First-principles data

formula & symmetry & theory & result \\
\hline
Ga2MoWO8F2 & P-4m2 & HSE06 hybrid DFT & unit cell volume (14 atoms) 184.9 Å³ \\
HfZrVSe6 (hafnium zirconium vanadium selenide) & No. 146 & r²SCAN+D3(BJ) & conventional cell volume (hexagonal axes, 27 atoms) 632.9 Å³ \\
Bi4 Ge1 Te7 & No. 164 & r²SCAN+rVV10 & cell volume V (12 atoms) 401.6 Å³ \\
intermetallic YSc2Au3 & No. 123 & r2SCAN meta-GGA & unit-cell volume (6 atoms) 123.1 Å³ \\
Pb3HgSeTe3 & Amm2 & r²SCAN+SOC & unit cell volume (16 atoms) 542.0 Å³ \\
Al2Sb2Te5 & P-3m1 & vdW-DF-cx & volume of the conventional unit cell (9 atoms) 255.1 Å³ \\
S1 Se1 Zn2 & No. 156 & Stillinger-Weber (force field) & unit-cell volume 170.6 Å³; number of atoms in the cell 8; volume per atom 21.33 Å³ \\
Cl1 H1 Mn1 O1 & No. 186 & r²SCAN+rVV10 & volume of the conventional unit cell (Z = 2) 105.8 Å³ \\
intermetallic Ta14NbSn & No. 65 & r2SCAN meta-GGA & conventional cell volume (32 atoms) 582.4 Å³; volume per atom 18.20 Å³ \\
Nb3W6Mo2 & C2/m & HSE06 hybrid DFT & unit-cell volume 355.4 Å³; number of atoms in the cell 22 \\
Co2 Ga2 Ir1 Mn2 Ni1 & No. 115 & DFT (PBEsol) & unit cell volume (8 atoms) 96.05 Å³ \\
Ag6GaAlF12 (silver gallium aluminum fluoride) & No. 166 & PET-MAD-S 1.6 (machine-learned potential) & unit-cell volume (hexagonal axes) 834.2 Å³; number of formula units Z 3 \\
urusovite (CuAlO(AsO4)) & - & r2SCAN meta-GGA & unit cell volume (32 atoms) 415.4 Å³ \\
intermetallic Ir2NbAl & No. 225 & r2SCAN meta-GGA & volume of the unit cell (Z = 4) 244.8 Å³ \\
Lu4SnGeTe2 & I-4 & MACE-MPA-0 (machine-learned potential) & volume of the conventional unit cell 603.9 Å³; number of atoms in the cell 16 \\
MnCo2Ge & Fm-3m & r2SCAN meta-GGA & volume of the conventional unit cell 183.8 Å³; number of atoms in the cell 16 \\
TiNi2B (titanium nickel boride) & No. 225 & r2SCAN meta-GGA & cell volume (16 atoms) 165.8 Å³ \\
NiCr3C4 (nickel chromium carbide) & No. 47 & DFT (PBE) & unit cell volume (Z = 1) 68.46 Å³ \\
NaYNi4Si2 (sodium yttrium nickel silicide) & No. 187 & DFT-LDA & conventional cell volume (8 atoms) 123.7 Å³; volume per atom 15.46 Å³ \\
intermetallic Ti6Co5Ni & No. 71 & r2SCAN meta-GGA & cell volume (Z = 2) 321.1 Å³ \\
MgGeSi2O6 & R3 & DFT (PBE) & conventional cell volume (hexagonal axes) 393.6 Å³; number of formula units Z 3 \\
TaMo4Se10 (tantalum molybdenum selenide) & No. 1 & r²SCAN+D3(BJ) & unit cell volume 308.4 Å³; number of formula units Z 1 \\
intermetallic Ti2Nb & No. 63 & HSEsol+SOC & volume of the conventional unit cell (Z = 4) 204.4 Å³ \\
Y3AsSe3 & Immm & r²SCAN+rVV10 & cell volume V 3086 Å³; number of formula units Z 16; volume per atom 27.55 Å³ \\